r2SCAN-L run on Mg3Zr in P4/mmm finished: volume of the unit cell (Z = 1) = 86.72 Å³
r2SCAN run on La2HgO2S2 in C2/m finished: volume of the unit cell = 329.0 Å³, number of formula units Z = 2
SevenNet-0 (machine-learned potential) run on Nb2CO in P-6m2 finished: volume of the unit cell (Z = 1) = 45.78 Å³, volume per atom = 11.44 Å³
PBE run on orthorhombic Pd₅IrGeSi₂ in #38 finished: volume of the unit cell = 268.5 Å³, number of formula units Z = 2, volume per atom = 14.91 Å³
PBE run on cubic ordered Ga₀.₂₅In₀.₇₅N in #215 finished: volume of the unit cell = 119.2 Å³, number of atoms in the cell = 8
r2SCAN+SOC run on tetragonal Hf₂Si (dihafnium silicide) in #140 finished: volume of the unit cell (12 atoms) = 221.8 Å³, volume per atom = 18.49 Å³
PET-OMat-S (machine-learned potential) run on rhombohedral Ag₃Cu₂NiSn₂ intermetallic in #160 finished: volume of the unit cell (hexagonal axes) = 401.8 Å³, number of formula units Z = 3
r2SCAN run on TiVCo2 in P4/mmm finished: volume of the unit cell (4 atoms) = 50.72 Å³
HSE06 run on monoclinic titanium vanadium molybdenum carbide Ti₃VMoC₅ in #8 finished: volume of the unit cell (Z = 2) = 193.5 Å³
BEEF-vdW run on tetragonal cerium dicarbide finished: volume of the unit cell (6 atoms) = 94.74 Å³
PET-OMat-S (machine-learned potential) run on orthorhombic titanium boride TiB₄ in #71 finished: volume of the unit cell (10 atoms) = 85.65 Å³, volume per atom = 8.565 Å³
r2SCAN+rVV10 run on tetragonal copper magnesium titanium telluride Cu₂MgTiTe₄ in #111 finished: volume of the unit cell = 228.5 Å³, number of atoms in the cell = 8
SCAN run on cubic NbRh₇ intermetallic in #225 finished: volume of the unit cell (32 atoms) = 446.2 Å³
HSE06 run on orthorhombic thallium sodium titanium telluride Tl₂Na₂TiTe₄ in #21 finished: volume of the unit cell = 777.6 Å³, number of atoms in the cell = 18
PET-MAD-S 1.6 (machine-learned potential) run on trigonal In₅GaP₅Sb in #156 finished: volume of the unit cell (12 atoms) = 313.7 Å³, volume per atom = 26.14 Å³
PBEsol run on rutile ruthenium dioxide finished: volume of the unit cell (Z = 2) = 61.67 Å³
r2SCAN run on Ba4CuAgSb2O8 in I4/mmm finished: volume of the unit cell (32 atoms) = 596.2 Å³, volume per atom = 18.63 Å³
r2SCAN run on MgHgSiTe4 in I-4 finished: volume of the unit cell (Z = 2) = 461.3 Å³, volume per atom = 32.95 Å³
HSE06+D3(BJ) run on orthorhombic LaAt₃ in #63 finished: volume of the unit cell = 628.0 Å³, number of formula units Z = 4
BLYP run on zinc-blende ZnSe in #216 finished: volume of the unit cell = 199.5 Å³, number of formula units Z = 4
r2SCAN run on monoclinic CuGeSiP₃ in #8 finished: volume of the unit cell (Z = 2) = 221.6 Å³, volume per atom = 18.47 Å³
PBEsol run on trigonal CdPbSeTe in #156 finished: volume of the unit cell = 145.6 Å³, number of formula units Z = 1
r2SCAN run on monoclinic calcium lead tungsten oxide CaPb₂WO₆ in #14 finished: volume of the unit cell = 282.4 Å³, number of formula units Z = 2
PBEsol run on double perovskite Ca₂AlNbO₆ finished: volume of the unit cell (Z = 2) = 219.6 Å³
PBE run on CaIn2SbP in P63mc finished: volume of the unit cell (10 atoms) = 289.9 Å³
BEEF-vdW run on monoclinic ordered Zr₀.₅Ti₀.₅Te₂Br₂ in #5 finished: volume of the unit cell (20 atoms) = 660.2 Å³
PBEsol run on Hg4STe3 in R3m finished: volume of the unit cell (hexagonal axes) = 774.0 Å³, number of formula units Z = 3
r2SCAN+rVV10 run on cubic calcium tin fluoride CaSnF₆ in #225 finished: volume of the unit cell = 593.3 Å³, number of formula units Z = 4
PBEsol run on monoclinic scandium indium nitride Sc₅InN₆ in #10 finished: volume of the unit cell (12 atoms) = 136.5 Å³, volume per atom = 11.37 Å³
r2SCAN+rVV10 run on cubic cadmium beryllium selenide Cd₃BeSe₄ in #215 finished: volume of the unit cell = 200.9 Å³, number of atoms in the cell = 8
PBEsol run on PtNiGeSi in Pmn21 finished: volume of the unit cell = 112.8 Å³, number of formula units Z = 2
r2SCAN+U run on orthorhombic potassium chromium fluoride K₃Cr₄F₁₂ in #38 finished: volume of the unit cell = 543.4 Å³, number of formula units Z = 2